DFT results

The neutral C vacancy (V(C)) in tetragonal NbAlC in P4/nmm (48-atom supercell) was studied in PBEsol+DMFT, where its largest lasting moment of a d shell in the paramagnet equals 0.094 μB and its largest instantaneous moment of a d shell equals 1.710 μB.

Within PBEsol+DMFT, Sc incorporated on the Ca sublattice (Sc(Ca)) in monoclinic CaFeO2Cl in C2/m (sublattice concentration 1/6) (remark: not the ground state) is found to have a largest lasting moment of a d shell in the paramagnet of 4.721 μB and a largest instantaneous moment of a d shell of 4.746 μB.

Pd incorporated on the Co sublattice (Pd(Co)) in cubic Ir7Co in Fm-3m (sublattice concentration 1/4) was studied in PBEsol+DMFT, where its largest lasting moment of a d shell in the paramagnet equals 0.789 μB and its largest instantaneous moment of a d shell equals 1.658 μB.

Co3Ga in Fm-3m was studied in PBEsol+DMFT, where its largest lasting moment of a d shell in the paramagnet equals 1.698 μB and its largest instantaneous moment of a d shell equals 1.914 μB.